Calculated properties

Within r2SCAN, Tm3S2 (space group R-3m) is found to have a unit-cell volume (hexagonal axes) of 339.8 Å³ and a number of formula units Z of 3. 1T-hafnium diselenide was studied in PET-OMat-S+D3(BJ) (machine-learned potential), where its unit-cell volume equals 72.80 Å³ and its number of atoms in the cell equals 3. Within PBE, SnSi4C (space group Cm) is found to have a unit-cell volume of 480.0 Å³ and a number of formula units Z of 4. Pt3PdGe8 (space group Pm-3m) was studied in SevenNet-l3i5 (machine-learned potential), where its unit-cell volume (12 atoms) equals 220.3 Å³.